Computed values

r2SCAN predicts that AgCuZrS3 in Cmcm (remark: without LO-TO splitting) has a top optical phonon of 332 cm⁻¹.

PET-OMat-S (machine-learned potential) gives MgBeSi2P4 in I-4 (remark: without LO-TO splitting) a top optical phonon of 520 cm⁻¹.